Task: estimate the r2SCAN0 result for rock-salt europium monosulfide (Fm-3m).
Answer: θ_D 284 K
In experiments on it, the Debye temperature is 276 K (NaCl type, from elastic constants).